First-principles data

Compound	Space group	System	Functional	Remark	Result
SrGe2P2	R-3m, rhombohedral	calculated at 600 K	r2SCAN+rVV10	-	frequency at which the normalised accumulated lattice thermal conductivity reaches 50% 73 cm^-1; frequency at which the normalised accumulated lattice thermal conductivity reaches 90% 122 cm^-1
α-In2Se3 monolayer (tetrahedral In down)/VN(100) interface	-	-	r2SCAN+rVV10 with HSE06 band edges	this method failed a lab check: a barrier's change between two contacts, against spectra	electron barrier height 0.0471 eV; hole barrier height 1.49 eV
Ge5Te6	C2/c, monoclinic	treated as non-magnetic	r²SCAN	-	calculated density 5.34 g/cm³; energy of cohesion 3.01 eV per atom
Ta3Ru	P4/mmm, tetragonal	-	AM05	-	DOS near EF (about ±0.2 eV) 0.434 states/eV per atom; average vF 5.590 10⁵ m/s